Simulation summary

PET-MAD-S 1.6 (machine-learned potential) predicts that hexagonal AuNaSe [P63/mmc] has a unit cell volume of 138.1 Å³ and a number of formula units Z of 2.

r²SCAN+rVV10 gives orthorhombic chromium antimony trisulfide [Pnma] a unit cell volume (Z = 4) of 406.6 Å³ and a volume per atom of 20.33 Å³.

DFT-HSE06 gives rhombohedral FeSc2SrO6 [R-3] a unit cell volume (hexagonal axes) of 374.4 Å³, a number of formula units Z of 3 and a volume per atom of 12.48 Å³.

r²SCAN+D4 predicts that SOCl2 [P-1] has a cell volume V of 200.2 Å³, a number of atoms in the cell of 8 and a volume per atom of 25.03 Å³.

DFT-PBEsol gives Sn3Ge3N8 [Imm2] a unit-cell volume of 325.2 Å³ and a number of formula units Z of 2.

DFT-r2SCAN predicts that CaGeO3 [C2/c] has a unit cell volume (Z = 8) of 536.0 Å³.

MACE-MPA-0 (machine-learned potential) predicts that CsSnI3 [Cmcm] has a unit-cell volume (Z = 4) of 953.6 Å³.

DFT-r2SCAN gives WCo3 [I4/mmm] (remark: doubtful) a unit cell volume of 92.06 Å³, a number of formula units Z of 2 and a volume per atom of 11.51 Å³.

r²SCAN+rVV10 gives rhombohedral Zr2ScTlSe6 [R-3] a unit cell volume (hexagonal axes, 30 atoms) of 909.0 Å³.

r²SCAN+rVV10 gives monoclinic C6H8N2O3S [P21/c] a conventional cell volume of 732.0 Å³, a number of atoms in the cell of 80 and a volume per atom of 9.150 Å³.

DFT-PBEsol predicts that orthorhombic AuScY2 [Imm2] has a cell volume of 198.4 Å³ and a number of formula units Z of 2.

PET-OMat-S (machine-learned potential) gives BaNiSTe [Pmm2] a conventional cell volume of 210.0 Å³, a number of formula units Z of 2 and a volume per atom of 26.25 Å³.